Simulation summary

the Cmcm ZrTe$_5$(010)/P6$_3$/mmc Mg(10$\bar{1}$0) interface was studied in r2SCAN+rVV10, where its work of separation equals 0.798 J/m², its shortest distance across equals 2.68 Å and its contact potential equals 0.926 eV. Within DFT-r2SCAN, cotunnite-type BaH$_2$ is found to have an electron Frohlich coupling of 1.54, an electron polaron binding of 174 meV and a mean longitudinal polar phonon of 110 meV. Within HSE06 + spin-orbit coupling, AuRhS2 [R-3m] is found to have a undoped Seebeck coefficient (a, 900 K) of -599 μV/K and a undoped Seebeck coefficient (c, 900 K) of -308 μV/K. the I4/mcm Mo$_5$Ge$_3$(100)/Pm$\bar{3}$m MgPd(100) interface was studied in r2SCAN+rVV10, where its work of separation equals 2.74 J/m², its shortest distance across equals 2.42 Å and its contact potential equals -0.446 eV. cubic Y$_2$InTe$_4$ [Fd$\bar{3}$m] was studied in r2SCAN+rVV10, where its colour CIELAB (L*) equals 62, its colour CIELAB (a*) equals 1, its colour CIELAB (b*) equals -10 and its colour CIELAB (C*) equals 10. Electron self-trapping in rhombohedral K$_3$B$_6$O$_{10}$Br [R3m] was studied in DFT-r2SCAN, where its trapping energy equals 0.92 eV, its level below conduction band equals 3.45 eV, its distortion energy equals 2.53 eV and its hopping barrier equals 0.92 eV. Within DFT-r2SCAN, CsNaMoO4·2H2O [P212121] is found to have a hole mass (along b) of 15 m_e, a hole mass (along a) of 26 m_e and a hole mass (along c) of 27 m_e. Within DFT-r2SCAN, tetragonal La$_2$Rh$_5$Sb$_2$ [P4/mmm] is found to have an electrons per atom (filled shells, La 5d) of 2.1, a band centre from the Fermi level (filled shells, La 5d) of -2.62 eV, an electrons per atom (filled shells, La 4f) of 0.2, a band centre from the Fermi level (filled shells, La 4f) of -1.78 eV, an electrons per atom (filled shells, Rh 4d) of 8.4 and a band centre from the Fermi level (filled shells, Rh 4d) of -2.17 eV. cubic Cr$_3$AlC [Pm$\bar{3}$m] was studied in r2SCAN + spin-orbit coupling, where its orbital moments (spins along a, Cr) equals -0.004 μB. Within optB88-vdW, cubic RuPt$_7$ [Fm$\bar{3}$m] is found to have a computed band gap of 0.00 eV. orthorhombic TiV$_2$Ir$_5$ [Pbam] was studied in DFT-r2SCAN, where its electrons per atom (filled shells, Ti 3d) equals 2.8, its band centre from the Fermi level (filled shells, Ti 3d) equals -2.53 eV, its electrons per atom (filled shells, V 3d) equals 3.8, its band centre from the Fermi level (filled shells, V 3d) equals -2.51 eV, its electrons per atom (filled shells, Ir 5d) equals 7.9 and its band centre from the Fermi level (filled shells, Ir 5d) equals -3.69 eV. Ge2SiSe4 [P21/c] was studied in r2SCAN+rVV10, where its mean on site force constant (Ge) equals 77 N/m, its mean on site force constant (Si) equals 247 N/m and its mean on site force constant (Se) equals 117 N/m. Within r2SCAN+rVV10, tetragonal ordered Cd$_{0.5}$Zn$_{0.5}$Te [P$\bar{4}$m2] is found to have an electron density of states mass of 0.11 m_e, an effective density of conduction states at 300 K of 8.7e+17 per cm³, a distance to the next conduction band of 1.28 eV, a hole mass of 0.49 m_e, a hole density of states mass of 1.0 m_e and an effective density of valence states at 300 K of 2.7e+19 per cm³. Sb2Te2Se on GaSe was studied in HSE06 with r2SCAN's spin-orbit shift, where its computed lower sheet's gap equals 2.98 eV and its computed upper sheet's gap equals 0.762 eV. Within HSE06 + spin-orbit coupling, holes in Ba2OBr2 [Ibam] is found to have a Seebeck coefficient at 600 K (doping 1e+18 per cm³) of 763 μV/K, a Seebeck coefficient at 600 K (doping 1e+19 per cm³) of 564 μV/K, a Seebeck coefficient at 600 K (doping 1e+20 per cm³) of 367 μV/K and a Seebeck coefficient at 600 K (doping 1e+21 per cm³) of 178 μV/K. hexagonal NaZnAsO$_4$ [P6$_3$] was studied in DFT-HSE06, where its computed least direct gap equals 4.98 eV, its computed band gap with spin-orbit coupling equals 4.98 eV, its density equals 3.82 g/cm³ and its energy above competing phases equals -43 meV/atom.